Computed values

[PBEsol+DMFT] intermetallic Fe3MgSn2 (P6/mmm, hexagonal): electronic specific heat coefficient Cel/T = 153.12 mJ/(mol K²)
[DFT (r2SCAN)] intermetallic TiZnGaAl (Pmmm, orthorhombic): distance to the convex hull = 0.0 meV per atom, cohesive energy (E_coh) = 3.57 eV atom⁻¹, D(EF) = 0.28 per eV per atom, band value of the electronic specific heat coefficient = 2.64 mJ/(mol K²), density ρ = 5.85 g/cm^3
[DFT (r2SCAN)] intermetallic Ca2Au2GaAl3 (Cm, monoclinic): distance to the convex hull = 44 meV per atom, cohesive energy (E_coh) = 3.70 eV atom⁻¹, D(EF) = 0.28 per eV per atom, band value of the electronic specific heat coefficient = 5.28 mJ/(mol K²), density ρ = 6.53 g/cm^3, formation energy per atom including spin-orbit coupling = -0.647 eV atom⁻¹
[r2SCAN+rVV10] La4PCl5 (C2/m, monoclinic): distance to the convex hull = 27 meV per atom, cohesive energy (E_coh) = 5.03 eV atom⁻¹, D(EF) = 0.37 per eV per atom, band value of the electronic specific heat coefficient = 8.7 mJ/(mol K²), density ρ = 4.28 g/cm^3
[DFT (r2SCAN)] intermetallic Pd9SnBi2 (P4/mmm, tetragonal): distance to the convex hull = 17 meV per atom, cohesive energy (E_coh) = 4.04 eV atom⁻¹, D(EF) = 0.56 per eV per atom, band value of the electronic specific heat coefficient = 15.8 mJ/(mol K²), density ρ = 12.28 g/cm^3, formation energy per atom including spin-orbit coupling = -0.273 eV atom⁻¹
[DFT (r2SCAN)] Cu2Al6O5(BO3)4 (Cm): constant-volume heat capacity at 50 K = 35 J/(mol K), constant-volume heat capacity at 100 K = 125 J/(mol K), constant-volume heat capacity at 200 K = 307 J/(mol K), constant-volume heat capacity at 298 K = 435 J/(mol K), constant-volume heat capacity at 600 K = 609 J/(mol K), constant-volume heat capacity at 1000 K = 676 J/(mol K)
[r2SCAN+rVV10] CuNb4Se8 (C2/m): distance to the convex hull = 14 meV per atom, cohesive energy (E_coh) = 4.99 eV atom⁻¹, D(EF) = 0.47 per eV per atom, band value of the electronic specific heat coefficient = 14.4 mJ/(mol K²), density ρ = 6.64 g/cm^3
[DFT (r2SCAN)] scandium telluride (Sc3Te) (Pnma, orthorhombic): distance to the convex hull = 50 meV per atom, cohesive energy (E_coh) = 4.24 eV atom⁻¹, D(EF) = 0.39 per eV per atom, band value of the electronic specific heat coefficient = 3.64 mJ/(mol K²), density ρ = 4.49 g/cm^3, formation energy per atom including spin-orbit coupling = -0.642 eV atom⁻¹
[PBEsol+DMFT] Y3IrCuNiAl3 (P-6, hexagonal): electronic specific heat coefficient Cel/T = 19.017 mJ/(mol K²)
[r2SCAN, quasi-harmonic to first order, at constant pressure, with the electrons' part, if any] sapphire (Al2O3): Cp(300 K) from r2SCAN = 80.0 J/(mol K) [experiment: heat capacity = 79 J/(mol K) (corundum, 300 K)]
[r2SCAN+rVV10] manganese tantalum niobium sulfide (MnTa2NbS8) (Pmm2, orthorhombic): distance to the convex hull = 69 meV per atom, cohesive energy (E_coh) = 5.35 eV atom⁻¹, D(EF) = 0.42 per eV per atom, band value of the electronic specific heat coefficient = 11.8 mJ/(mol K²), density ρ = 5.55 g/cm^3, formation energy per atom including spin-orbit coupling = -1.057 eV atom⁻¹
[DFT (r2SCAN)] intermetallic FeIr3Al4 (I4/mmm, tetragonal): distance to the convex hull = 7 meV per atom, cohesive energy (E_coh) = 5.91 eV atom⁻¹, D(EF) = 0.17 per eV per atom, band value of the electronic specific heat coefficient = 3.12 mJ/(mol K²), density ρ = 11.88 g/cm^3, formation energy per atom including spin-orbit coupling = -0.844 eV atom⁻¹
[DFT (r2SCAN)] intermetallic ZrCr2 (Cmcm, orthorhombic): distance to the convex hull = 127 meV per atom, cohesive energy (E_coh) = 4.09 eV atom⁻¹, D(EF) = 0.75 per eV per atom, band value of the electronic specific heat coefficient = 5.34 mJ/(mol K²), density ρ = 6.50 g/cm^3 [experiment: ZrCr2 (phase not stated): density = 6.8 g/cm³]
[r2SCAN, harmonic, at constant volume] intermetallic Ir6ZnGa5 (Immm, orthorhombic): isochoric heat capacity at 298 K from r2SCAN harmonic lattice dynamics = 284 J/(mol K)
[DFT (r2SCAN)] monoclinic NaSbS2 (C2/c): constant-volume heat capacity at 50 K = 32.4 J/(mol K), constant-volume heat capacity at 100 K = 64.4 J/(mol K), constant-volume heat capacity at 200 K = 87.2 J/(mol K), constant-volume heat capacity at 298 K = 93.6 J/(mol K), constant-volume heat capacity at 600 K = 98.0 J/(mol K), constant-volume heat capacity at 1000 K = 99.2 J/(mol K)
[DFT (r2SCAN)] intermetallic Sc6FeAl2 (P-62m, hexagonal): distance to the convex hull = 73 meV per atom, cohesive energy (E_coh) = 4.22 eV atom⁻¹, D(EF) = 0.78 per eV per atom, band value of the electronic specific heat coefficient = 16.56 mJ/(mol K²), density ρ = 3.30 g/cm^3
[DFT (r2SCAN)] CrNi2Pt (P4/mmm): distance to the convex hull = 79 meV per atom, cohesive energy (E_coh) = 4.78 eV atom⁻¹, D(EF) = 0.84 per eV per atom, band value of the electronic specific heat coefficient = 7.96 mJ/(mol K²), density ρ = 12.22 g/cm^3, formation energy per atom including spin-orbit coupling = -0.158 eV atom⁻¹
[DFT (r2SCAN)] SmSF (P4/nmm, tetragonal): constant-volume heat capacity at 50 K = 13.5 J/(mol K), constant-volume heat capacity at 100 K = 37.2 J/(mol K), constant-volume heat capacity at 200 K = 60.6 J/(mol K), constant-volume heat capacity at 298 K = 67.8 J/(mol K), constant-volume heat capacity at 600 K = 72.9 J/(mol K), constant-volume heat capacity at 1000 K = 74.1 J/(mol K)
[r2SCAN+U] Fe(SeO3)F (P21/c, monoclinic): constant-volume heat capacity at 50 K = 18.6 J/(mol K), constant-volume heat capacity at 100 K = 50.4 J/(mol K), constant-volume heat capacity at 200 K = 93.0 J/(mol K), constant-volume heat capacity at 298 K = 115.2 J/(mol K), constant-volume heat capacity at 600 K = 138.6 J/(mol K), constant-volume heat capacity at 1000 K = 145.2 J/(mol K)
[DFT (r2SCAN)] kotulskite (PdTe) (P63/mmc, hexagonal): constant-volume heat capacity at 50 K = 26.8 J/(mol K), constant-volume heat capacity at 100 K = 41.6 J/(mol K), constant-volume heat capacity at 200 K = 47.6 J/(mol K), constant-volume heat capacity at 298 K = 48.8 J/(mol K), constant-volume heat capacity at 600 K = 49.6 J/(mol K), constant-volume heat capacity at 1000 K = 49.8 J/(mol K) [experiment: heat capacity = 12.23 cal/(mol K) (298 K)]
[r2SCAN+rVV10] strontium gallium tin nitride (Sr2GaSnN) (P21/m, monoclinic): distance to the convex hull = 0.0 meV per atom, cohesive energy (E_coh) = 3.85 eV atom⁻¹, D(EF) = 0.06 per eV per atom, band value of the electronic specific heat coefficient = 0.65 mJ/(mol K²), density ρ = 4.96 g/cm^3, formation energy per atom including spin-orbit coupling = -0.819 eV atom⁻¹
[r2SCAN+rVV10] potassium lanthanum protactinium selenide (K3La2PaSe6) (C2/m, monoclinic): distance to the convex hull = 26 meV per atom, cohesive energy (E_coh) = 4.76 eV atom⁻¹, D(EF) = 0.48 per eV per atom, band value of the electronic specific heat coefficient = 13.6 mJ/(mol K²), density ρ = 4.91 g/cm^3, formation energy per atom including spin-orbit coupling = -1.899 eV atom⁻¹
[DFT (r2SCAN)] intermetallic Co5NiIr6 (Immm, orthorhombic): distance to the convex hull = 67 meV per atom, cohesive energy (E_coh) = 5.86 eV atom⁻¹, D(EF) = 0.76 per eV per atom, band value of the electronic specific heat coefficient = 21.4 mJ/(mol K²), density ρ = 16.5 g/cm^3, formation energy per atom including spin-orbit coupling = 0.050 eV atom⁻¹
[DFT (r2SCAN)] amorphous Fe54Ni18P18B10 (remark: a learned potential made the glass): phonon entropy at 300 K = 3.20 k_B per atom, zero-point energy = 45.4 meV per atom